Crystal; Symmetry; Functional; Result
BaIn4Pd2Y; Amm2, No. 38; r2SCAN; "ε″ (interband, 0.5 eV) 68; ε″ (interband, 0.75 eV) 45; ε″ (interband, 1 eV) 27; ε″ (interband, 1.25 eV) 26; ε″ (interband, 1.5 eV) 23; ε″ (interband, 2 eV) 23"
C3Ga2N3Ti8; P-3m1, No. 164; r2SCAN; "ε″ (interband, 0.5 eV) 62; ε″ (interband, 0.75 eV) 45; ε″ (interband, 1 eV) 34; ε″ (interband, 1.25 eV) 24; ε″ (interband, 1.5 eV) 29; ε″ (interband, 2 eV) 24"
IrSi2Sr; Cmcm, No. 63; r2SCAN; "ε″ (interband, 3 eV) 8.7; ε″ (interband, 5 eV) 6.0"
GaGeY; I41md, No. 109; r2SCAN; "ε″ (interband, 3 eV) 13; ε″ (interband, 5 eV) 9.7"
ScNi2Cu; I4/mmm; r2SCAN; "ε″ (interband, 3 eV) 11; ε″ (interband, 5 eV) 8.7"
Al2GePd5; Pbam, No. 55; r2SCAN; "ε″ (interband, 0.5 eV) 100; ε″ (interband, 0.75 eV) 55; ε″ (interband, 1 eV) 37; ε″ (interband, 1.25 eV) 20; ε″ (interband, 1.5 eV) 14; ε″ (interband, 2 eV) 15"
MgNiRhSc; P4mm, No. 99; r2SCAN; "ε″ (interband, 3 eV) 8.7; ε″ (interband, 5 eV) 9.0"
MoMnCo; Imma; r2SCAN; "ε″ (interband, 3 eV) 28; ε″ (interband, 5 eV) 11"
B2CRh2U; I4/mmm, No. 139; r2SCAN; "ε″ (interband, 3 eV) 15; ε″ (interband, 5 eV) 6.3"
Hf3Ru4Ga; Pmmm; r2SCAN; "ε″ (interband, 0.5 eV) 28; ε″ (interband, 0.75 eV) 17; ε″ (interband, 1 eV) 11; ε″ (interband, 1.25 eV) 15; ε″ (interband, 1.5 eV) 20; ε″ (interband, 2 eV) 18"
IrPdRhS4; Imma, No. 74; r2SCAN; "ε″ (interband, 0.5 eV) 52; ε″ (interband, 0.75 eV) 16; ε″ (interband, 1 eV) 6.0; ε″ (interband, 1.25 eV) 5.5; ε″ (interband, 1.5 eV) 6.8; ε″ (interband, 2 eV) 13"
Be3Pt4Ta; P4/mmm, No. 123; r2SCAN; "ε″ (interband, 0.5 eV) 34; ε″ (interband, 0.75 eV) 26; ε″ (interband, 1 eV) 27; ε″ (interband, 1.25 eV) 27; ε″ (interband, 1.5 eV) 28; ε″ (interband, 2 eV) 22"
C2InMn4Zn; P-6m2, No. 187; r2SCAN; "ε″ (interband, 3 eV) 16; ε″ (interband, 5 eV) 12"
AlB3Sc; Cmcm, No. 63; r2SCAN; "ε″ (interband, 3 eV) 11; ε″ (interband, 5 eV) 12"
Sc5Se5S2; C2/m; r2SCAN; "ε″ (interband, 0.5 eV) 7.1; ε″ (interband, 0.75 eV) 6.5; ε″ (interband, 1 eV) 5.1; ε″ (interband, 1.25 eV) 2.6; ε″ (interband, 1.5 eV) 1.3; ε″ (interband, 2 eV) 0.79"
InOsPbTh2; P21/m, No. 11; r2SCAN; "ε″ (interband, 0.5 eV) 85; ε″ (interband, 0.75 eV) 54; ε″ (interband, 1 eV) 43; ε″ (interband, 1.25 eV) 37; ε″ (interband, 1.5 eV) 30; ε″ (interband, 2 eV) 20"
Cr3MoN; Pm-3m, No. 221; r2SCAN; "ε″ (interband, 3 eV) 23; ε″ (interband, 5 eV) 11"
Ca8CuIn2; C2/m; r2SCAN; "ε″ (interband, 0.5 eV) 50; ε″ (interband, 0.75 eV) 40; ε″ (interband, 1 eV) 31; ε″ (interband, 1.25 eV) 25; ε″ (interband, 1.5 eV) 19; ε″ (interband, 2 eV) 10"
SrNiAuSn2; P4/nmm; r2SCAN; "ε″ (interband, 3 eV) 7.0; ε″ (interband, 5 eV) 6.4"
Pt2ZnGa3; Pmc21; r2SCAN; "ε″ (interband, 0.5 eV) 37; ε″ (interband, 0.75 eV) 29; ε″ (interband, 1 eV) 33; ε″ (interband, 1.25 eV) 23; ε″ (interband, 1.5 eV) 22; ε″ (interband, 2 eV) 20"
AlY7; Fm-3m, No. 225; r2SCAN; "ε″ (interband, 0.5 eV) 101; ε″ (interband, 0.75 eV) 57; ε″ (interband, 1 eV) 34; ε″ (interband, 1.25 eV) 34; ε″ (interband, 1.5 eV) 25; ε″ (interband, 2 eV) 12"
Ca2InNi2; Cmmm, No. 65; r2SCAN; "ε″ (interband, 3 eV) 9.0; ε″ (interband, 5 eV) 3.5"
epsilon-CFe2; P-31m, No. 162; r2SCAN; "ε″ (interband, 0.5 eV) 67; ε″ (interband, 0.75 eV) 46; ε″ (interband, 1 eV) 33; ε″ (interband, 1.25 eV) 26; ε″ (interband, 1.5 eV) 23; ε″ (interband, 2 eV) 21"
AgCu3; P4/mmm, No. 123; r2SCAN; "ε″ (interband, 0.5 eV) 18; ε″ (interband, 0.75 eV) 17; ε″ (interband, 1 eV) 6.1; ε″ (interband, 1.25 eV) 2.5; ε″ (interband, 1.5 eV) 1.3; ε″ (interband, 2 eV) 5.4"
Ag4Ca2Ga3Sn; P-4m2, No. 115; r2SCAN; "ε″ (interband, 3 eV) 7.2; ε″ (interband, 5 eV) 5.1"
Ag2Ge4La3Rh2; Immm, No. 71; r2SCAN; "ε″ (interband, 0.5 eV) 50; ε″ (interband, 0.75 eV) 26; ε″ (interband, 1 eV) 27; ε″ (interband, 1.25 eV) 18; ε″ (interband, 1.5 eV) 15; ε″ (interband, 2 eV) 14"
Ca2LaOSn; P4/mmm, No. 123; r2SCAN; "ε″ (interband, 0.5 eV) 19; ε″ (interband, 0.75 eV) 15; ε″ (interband, 1 eV) 12; ε″ (interband, 1.25 eV) 4.6; ε″ (interband, 1.5 eV) 3.9; ε″ (interband, 2 eV) 8.1"
Ru2VZn; Fm-3m, No. 225; r2SCAN; "ε″ (interband, 3 eV) 29; ε″ (interband, 5 eV) 8.5"
Cu10YZn2; Fmmm, No. 69; r2SCAN; "ε″ (interband, 3 eV) 10; ε″ (interband, 5 eV) 5.0"
GaLaPdZn2; Imm2, No. 44; r2SCAN; "ε″ (interband, 0.5 eV) 81; ε″ (interband, 0.75 eV) 59; ε″ (interband, 1 eV) 43; ε″ (interband, 1.25 eV) 34; ε″ (interband, 1.5 eV) 21; ε″ (interband, 2 eV) 12"
BaGaSr; I4mm, No. 107; r2SCAN+rVV10; "ε″ (interband, 0.5 eV) 40; ε″ (interband, 0.75 eV) 41; ε″ (interband, 1 eV) 28; ε″ (interband, 1.25 eV) 20; ε″ (interband, 1.5 eV) 16; ε″ (interband, 2 eV) 10"
O12ScSr4Ti3; Im-3m, No. 229; r2SCAN; "ε″ (interband, 0.5 eV) 1.6; ε″ (interband, 0.75 eV) 0.43; ε″ (interband, 1 eV) 0.18; ε″ (interband, 1.25 eV) 0.07; ε″ (interband, 1.5 eV) 0.05; ε″ (interband, 2 eV) 0.01"